Mn2Co3Tl (Cmmm) | HSE06 (remark: doubtful: it relaxed to a cell whose proportions differ from the given one's by over 8%) | cell volume V (12 atoms): 183.4 Å³
Cr5Co (Cmmm, #65) | MEAM (force field) | unit cell volume (Z = 2): 139.6 Å³
CdSnAsSb (I212121) | PBEsol | unit cell volume (Z = 4): 496.7 Å³ | volume per atom: 31.05 Å³
KFeSe2 (C2/c) | r2SCAN+rVV10 | conventional cell volume: 432.5 Å³ | number of atoms in the cell: 16
In2AlN3 (P-3m1, #164) | PBEsol | unit cell volume: 133.7 Å³ | number of formula units Z: 2
ThPd2H2 (P6/mmm, #191) | PET-OMat-S (machine-learned potential) | unit-cell volume (Z = 1): 68.55 Å³
Co3Ru3Ni2Cu6 (Amm2, #38) | r2SCAN (remark: doubtful: it relaxed to a cell whose proportions differ from the given one's by over 8%) | unit cell volume (28 atoms): 334.8 Å³
In2Ga2PAs3 (R3m, #160) | PBEsol | unit cell volume (hexagonal axes): 593.3 Å³ | number of atoms in the cell: 24 | volume per atom: 24.72 Å³
MgWRh2 (P4/mmm, #123) | r2SCAN | unit-cell volume: 58.98 Å³ | number of atoms in the cell: 4
RbAsO2 (Pbcm) | r2SCAN+rVV10 | cell volume V (Z = 4): 304.6 Å³
alpha-NaHg | r2SCAN | volume of the unit cell: 400.7 Å³ | number of formula units Z: 8
Ca4Ga6O13 (I-43m) | r2SCAN | volume of the conventional unit cell (46 atoms): 726.5 Å³
TlAsF4 (C2, #5) | WC | conventional cell volume: 220.2 Å³ | number of atoms in the cell: 12
YAu2 (I4/mmm, #139) | PBE0 | unit cell volume: 125.2 Å³ | number of atoms in the cell: 6 | volume per atom: 20.86 Å³
Zr6FeCd5 (Immm, #71) | PBEsol | unit cell volume: 480.6 Å³ | number of formula units Z: 2
CsK3F4 (I-43m, #217) | HSE06 | volume of the unit cell: 1377 Å³ | number of atoms in the cell: 64
Zr2VSe6 (C2/m, #12) | rVV10 | cell volume V (18 atoms): 449.8 Å³
GaAl2As3 (P3m1) | PBEsol | conventional cell volume (Z = 1): 137.9 Å³
Cu2HPS4 (P1) | PBEsol | conventional cell volume (Z = 1): 129.5 Å³ | volume per atom: 16.19 Å³
WNi3P2 (P21/m) | PBE | volume of the unit cell: 143.6 Å³ | number of atoms in the cell: 12 | volume per atom: 11.97 Å³
LuGa3O6 (Cm, #8) | SevenNet-0 (machine-learned potential) | cell volume V (20 atoms): 241.2 Å³ | volume per atom: 12.06 Å³
GdFe6Al6 (Immm, #71) | r2SCAN | volume of the unit cell (26 atoms): 371.0 Å³
CsBrF2 (P63/mmc, #194) | r2SCAN | unit cell volume (Z = 2): 248.8 Å³
InAlN2 (P3m1, #156) | r2SCAN | unit cell volume: 103.5 Å³ | number of formula units Z: 2 | volume per atom: 12.94 Å³
La2LuAlO6 (C2/m, #12) | PBE+D3 | unit-cell volume: 257.3 Å³ | number of atoms in the cell: 20 | volume per atom: 12.87 Å³
Pr6Pd13Zn4 (Im-3m, #229) | r2SCAN | cell volume: 899.8 Å³ | number of atoms in the cell: 46
In4AlGaP4Sb2 (P1, #1) | r2SCAN | cell volume (Z = 1): 318.5 Å³
ScY2AlO6 (C2/m, #12) | SG4 | volume of the conventional unit cell: 223.4 Å³ | number of formula units Z: 2 | volume per atom: 11.17 Å³
YTeH (P-6m2, #187) | PBEsol | unit cell volume: 56.15 Å³ | number of atoms in the cell: 3
HfWS2Te2 (P3m1) | r2SCAN+rVV10 | volume of the unit cell (6 atoms): 144.9 Å³
Sr2ScNbO6 (P21/c, #14) | r2SCAN | unit cell volume: 262.0 Å³ | number of atoms in the cell: 20
SrBi2S4 (R3m, #160) | rev-vdW-DF2 | cell volume V (hexagonal axes, Z = 3): 548.3 Å³